DFT results

GGA-PBEsol run on Ni2Co2FeMn3 [C222, No. 21] (remark: doubtful; another spin order may be lower) finished: total spin moment = 2.38 μB/formula unit
GGA-PBEsol run on TiIn3O6 [R3] finished: total magnetic moment = 0.45 μB per formula unit
r2SCAN+rVV10 run on C11H12Cl4CuN2 [C2/c, No. 15] finished: M_tot per f.u. = 1.00 Bohr magnetons
LDA+SOC run on SrIrF6 [R-3] finished: total spin moment = 0.37 μB/formula unit
LDA run on full-Heusler GaCo2Ti finished: M_tot per f.u. = 0.67 Bohr magnetons
GGA-PBE run on Hf3CON [Imm2] finished: M_tot per f.u. = 0.00 Bohr magnetons
r2SCAN+rVV10 run on CrVP2Se8 [C2, No. 5] (remark: another spin order may be lower) finished: magnetic moment = 5.00 μB/formula unit
r²SCAN run on CoFe4SiB2 [I4/mcm, No. 140] finished: total magnetic moment per formula unit = 10.12 μB
GGA-PBE run on rock-salt CeN finished: net moment = 0.3 μB/formula unit
r2SCAN+rVV10 run on ReTe3 [I4mm, No. 107] finished: magnetic moment = 0.00 μB per formula unit
r2SCAN+rVV10 run on WRu2O7 [Pc, No. 7] finished: magnetic moment per formula unit = 0.00 μB
PBE+U run on CrCu2Ba2O5 [Immm, No. 71] finished: total magnetic moment per formula unit = 0.00 μB
r²SCAN run on Mn5V3Si16 [C2/m, No. 12] (remark: the magnetic order is undecided) finished: net moment = 1.83 μB/formula unit
r2SCAN+rVV10 run on CrB6H16 [P-1, No. 2] finished: total magnetic moment per formula unit = 4.00 μB
GGA-PBEsol run on TaSeS [P63mc, No. 186] finished: magnetic moment = 0.00 μB/formula unit
PBEsol+SOC run on Co8N [Fm-3m, No. 225] finished: net moment per formula unit = 10.91 μB
r²SCAN run on BaSrCa2In2 [P-3m1] finished: total magnetic moment = 1.57 μB/formula unit
GGA-PBE run on Ni4AlB4 [Immm] finished: net magnetic moment = 0.00 μB/formula unit
GGA-PBE run on Sn4AgFe6 [R-3m, No. 166] (remark: another spin order may be lower) finished: net moment = 12.40 μB/formula unit
r²SCAN run on PdHfO4 [Pca21] finished: total spin moment = 0.00 μB per formula unit
r2SCAN+rVV10 run on Nb3TeBr7 [P3m1, No. 156] finished: total spin moment per formula unit = 0.00 μB
rSCAN run on MnNa2O3 [C2/m, No. 12] (remark: not the ground state) finished: magnetic moment per formula unit = 3.0 μB
rev-vdW-DF2 run on Ru3HgC [Pm-3m] (remark: doubtful) finished: total magnetic moment per formula unit = 0.00 μB
optPBE-vdW run on ZnNi2Co [P4/mmm, No. 123] (remark: other calculations of this phase find no net moment) finished: M_tot per f.u. = 2.39 Bohr magnetons